Calculated properties

Task: estimate the DFT (r2SCAN) result for rhombohedral Ni$_3$PdZn$_4$ [R-3m, #166].
Answer: Ni–Zn nearest-neighbor distance 2.44 Å and Pd–Zn nearest-neighbor distance 2.54 Å

Q: What does r²SCAN+U+rVV10 give for triclinic KLi$_2$TiCl$_6$ [P-1, #2]?
A: The Ti–Cl nearest-neighbor distance is 2.43 Å, the Li–Cl nearest-neighbor distance is 2.47 Å and the K–Cl nearest-neighbor distance is 3.10 Å.

Task: estimate the DFT (r2SCAN) result for monoclinic ZnGa$_4$Al [C2/c, #15].
Answer: Zn–Ga nearest-neighbor distance 2.67 Å, Ga–Ga nearest-neighbor distance 2.68 Å and Ga–Al nearest-neighbor distance 2.71 Å

Q: What does DFT (r2SCAN) give for rhombohedral Rb$_3$In$_3$RuO$_8$ [R-3m, #166]?
A: The Ru–O nearest-neighbor distance is 2.05 Å, the In–O nearest-neighbor distance is 2.19 Å and the Rb–O nearest-neighbor distance is 2.84 Å.

Task: estimate the DFT (r2SCAN) result for orthorhombic ordered Hf$_{0.5}$Ti$_{0.5}$Pt [Amm2, #38].
Answer: Hf–Pt nearest-neighbor distance 2.66 Å and Ti–Pt nearest-neighbor distance 2.69 Å

Q: What does DFT (r2SCAN) give for LaPd2Ga5 [Immm]?
A: The Pd–Ga nearest-neighbor distance is 2.40 Å and the La–Pd nearest-neighbor distance is 3.33 Å.

Task: estimate the r²SCAN+rVV10 result for tetragonal Rb$_4$Cu$_3$Br$_{10}$ [I4/mmm, #139].
Answer: Cu–Br nearest-neighbor distance 2.54 Å and Rb–Br nearest-neighbor distance 3.40 Å

Task: estimate the DFT (r2SCAN) result for ScPtGa4 [Cmcm].
Answer: Pt–Ga nearest-neighbor distance 2.48 Å, Ga–Ga nearest-neighbor distance 2.62 Å and Sc–Ga nearest-neighbor distance 2.72 Å